Ca3Ga2As4 [C2/c] by r2SCAN meta-GGA => volume of the unit cell (36 atoms) 873.8 Å³
SiC [#156] by GFN1-xTB (tight binding) => volume of the conventional unit cell (Z = 4) 97.38 Å³, volume per atom 12.17 Å³
NiPtNb2 [#123] by r²SCAN-L => conventional cell volume 61.50 Å³, number of atoms in the cell 4
IrZn7 [Fm-3m] by mBEEF => unit cell volume (32 atoms) 444.8 Å³